{"compound": "Ag4Se2S", "space_group": "C2/m", "method": "DFT (r2SCAN)", "ρλ along the worst axis [×10⁻¹⁶ Ω m²]": 220}
{"compound": "AgAu2Sn3", "space_group": "Pnma", "method": "DFT (r2SCAN)", "ρλ along the worst axis [×10⁻¹⁶ Ω m²]": 22.8}
{"compound": "CrFe14Ga", "space_group": "Cmmm", "method": "DFT (r2SCAN)", "ρλ along the worst axis [×10⁻¹⁶ Ω m²]": 18.0, "transport spin polarization Pt [%]": 58}
{"compound": "ordered YTe0.5Se0.375S0.125", "space_group": "R-3m", "method": "r2SCAN+rVV10", "ρλ along the worst axis [×10⁻¹⁶ Ω m²]": 90.3}
{"compound": "zirconium indium antimonide Zr10In3Sb3", "space_group": "P-62m", "method": "DFT (r2SCAN)", "ρλ along the worst axis [×10⁻¹⁶ Ω m²]": 43.1}
{"compound": "intermetallic CaHf2Ni9", "space_group": "R-3m", "method": "DFT (r2SCAN)", "ρλ along the worst axis [×10⁻¹⁶ Ω m²]": 20.1, "transport spin polarization Pt [%]": -6}
{"compound": "ordered SrPd2Ga1.5Al0.5", "space_group": "P-4m2", "method": "DFT (r2SCAN)", "ρλ along the worst axis [×10⁻¹⁶ Ω m²]": 25.1}
{"compound": "intermetallic Y4RuIn2", "space_group": "C2/m", "method": "DFT (r2SCAN)", "ρλ along the worst axis [×10⁻¹⁶ Ω m²]": 26.0}
{"compound": "intermetallic BaAu2Bi2", "space_group": "I4/mmm", "method": "r2SCAN+rVV10", "ρλ along the worst axis [×10⁻¹⁶ Ω m²]": 66.2}
{"compound": "Zr3BN", "space_group": "Cmcm", "method": "DFT (r2SCAN)", "ρλ along the worst axis [×10⁻¹⁶ Ω m²]": 25.9}
{"compound": "intermetallic CaMg2Au6", "space_group": "Immm", "method": "DFT (r2SCAN)", "ρλ along the worst axis [×10⁻¹⁶ Ω m²]": 18.7}
{"compound": "CuRh2O4", "space_group": "I41/amd", "method": "DFT (r2SCAN)", "ρλ along the worst axis [×10⁻¹⁶ Ω m²]": 73.6, "transport spin polarization Pt [%]": -99}
{"compound": "Co2Ni", "space_group": "Immm", "method": "DFT (r2SCAN)", "ρλ along the worst axis [×10⁻¹⁶ Ω m²]": 7.18, "transport spin polarization Pt [%]": 51}
{"compound": "intermetallic TiNbCr", "space_group": "Imma", "method": "DFT (r2SCAN)", "ρλ along the worst axis [×10⁻¹⁶ Ω m²]": 27.0}
{"compound": "Ba7Pd2Ag2", "space_group": "Imm2", "method": "DFT (r2SCAN)", "ρλ along the worst axis [×10⁻¹⁶ Ω m²]": 47.7, "transport spin polarization Pt [%]": -14}
{"compound": "ScZrSi", "space_group": "P-62m", "method": "DFT (r2SCAN)", "ρλ along the worst axis [×10⁻¹⁶ Ω m²]": 44.7}